tetragonal Pb2HfTiO6 (I4mm) was studied in r²SCAN shifted to the HSE06 gap + SOC, where its refractive index at long wavelengths equals 2.42, its electronic permittivity equals 5.85, its refractive index at 589 nm equals 2.52, its birefringence at long wavelengths equals 0.018, its birefringence at 589 nm equals 0.023 and its Abbe number equals 19.
Within r²SCAN+U shifted to the HSE06 gap, trigonal MnScInF6 (P312) is found to have a refractive index at long wavelengths of 1.60, an electronic permittivity of 2.56, a refractive index at 589 nm of 1.63, a birefringence at long wavelengths of 0.012, a birefringence at 589 nm of 0.012 and a Abbe number of 27.
Within r²SCAN+U shifted to the HSE06 gap, BaSrYWO6 (P2) is found to have a refractive index at long wavelengths of 2.21, an electronic permittivity of 4.86, a refractive index at 589 nm of 1.88, a birefringence at long wavelengths of 0.073, a birefringence at 589 nm of 0.266 and an onset of direct absorption at 1 per μm of 1.60 eV.
Within r²SCAN+U shifted to the HSE06 gap, trigonal KPbCrF6 (P-31c) is found to have a refractive index at long wavelengths of 1.59, an electronic permittivity of 2.51, a refractive index at 589 nm of 1.60, a birefringence at long wavelengths of 0.021, a birefringence at 589 nm of 0.021 and a Abbe number of 47.
Within r²SCAN+rVV10 shifted to the HSE06 gap, PaBr2Cl2 (Cmmm) is found to have a refractive index at long wavelengths of 1.87, an electronic permittivity of 3.51, a refractive index at 589 nm of 1.94, a birefringence at long wavelengths of 0.197, a birefringence at 589 nm of 0.280 and a Abbe number of 14.
RbAgSbCl6 (P312) was studied in r²SCAN+rVV10 shifted to the HSE06 gap, where its refractive index at long wavelengths equals 1.91, its electronic permittivity equals 3.65, its refractive index at 589 nm equals 1.93, its birefringence at long wavelengths equals 0.014, its birefringence at 589 nm equals 0.118 and its onset of direct absorption at 1 per μm equals 0.99 eV.
Mg(VO)2(PO4)2 (P21/c) was studied in r²SCAN+U shifted to the HSE06 gap, where its refractive index at long wavelengths equals 1.85, its electronic permittivity equals 3.42, its refractive index at 589 nm equals 1.89, its birefringence at long wavelengths equals 0.217, its birefringence at 589 nm equals 0.243 and its Abbe number equals 29.
Within r²SCAN shifted to the HSE06 gap, monoclinic Cm2(CN2)3 (C2/m) is found to have a refractive index at long wavelengths of 2.16, an electronic permittivity of 4.65, a refractive index at 589 nm of 2.23, a birefringence at long wavelengths of 0.730, a birefringence at 589 nm of 0.820 and a Abbe number of 20.
triclinic CuTc2O8 (P-1) was studied in r²SCAN+rVV10 shifted to the HSE06 gap, where its refractive index at long wavelengths equals 2.08, its electronic permittivity equals 4.32, its refractive index at 589 nm equals 2.14, its birefringence at long wavelengths equals 0.073, its birefringence at 589 nm equals 0.094 and its Abbe number equals 26.
Within r²SCAN+rVV10 shifted to the HSE06 gap, triclinic C26H28CdN4O8 (P-1) is found to have a refractive index at long wavelengths of 1.75, an electronic permittivity of 3.05, a refractive index at 589 nm of 1.79, a birefringence at long wavelengths of 0.285, a birefringence at 589 nm of 0.326 and a Abbe number of 22.
barium monoferrite (BaFe2S4) was studied in r²SCAN shifted to the HSE06 gap, where its refractive index at long wavelengths equals 2.61, its electronic permittivity equals 6.81, its refractive index at 589 nm equals 2.96, its birefringence at long wavelengths equals 0.303, its birefringence at 589 nm equals 0.419 and its onset of direct absorption at 1 per μm equals 2.66 eV.
monoclinic Sc2OCl2 (C2/m) was studied in r²SCAN+rVV10 shifted to the HSE06 gap, where its refractive index at long wavelengths equals 2.73, its electronic permittivity equals 7.43, its refractive index at 589 nm equals 2.55, its birefringence at long wavelengths equals 0.424, its birefringence at 589 nm equals 1.052 and its onset of direct absorption at 1 per μm equals 0.63 eV.
trigonal AcGeIrO6 (P-31c) was studied in r²SCAN shifted to the HSE06 gap, where its refractive index at long wavelengths equals 2.34, its electronic permittivity equals 5.47, its refractive index at 589 nm equals 1.94, its birefringence at long wavelengths equals 0.254, its birefringence at 589 nm equals 0.846 and its onset of direct absorption at 1 per μm equals 1.72 eV.
hexagonal ScAl3C3 (P63/mmc) was studied in r²SCAN shifted to the HSE06 gap, where its refractive index at long wavelengths equals 2.98, its electronic permittivity equals 8.90, its refractive index at 589 nm equals 3.41, its birefringence at long wavelengths equals 0.163, its birefringence at 589 nm equals 0.149 and its onset of direct absorption at 1 per μm equals 2.31 eV.
orthorhombic CsCoNpSe3 (Cmcm) was studied in r²SCAN+rVV10 shifted to the HSE06 gap, where its refractive index at long wavelengths equals 3.03, its electronic permittivity equals 9.20, its refractive index at 589 nm equals 2.57, its birefringence at long wavelengths equals 1.422, its birefringence at 589 nm equals 0.746 and its onset of direct absorption at 1 per μm equals 0.84 eV.
orthorhombic NaCd2CrF8 (Cmmm) was studied in r²SCAN+U shifted to the HSE06 gap, where its refractive index at long wavelengths equals 1.50, its electronic permittivity equals 2.24, its refractive index at 589 nm equals 1.51, its birefringence at long wavelengths equals 0.030, its birefringence at 589 nm equals 0.031 and its Abbe number equals 66.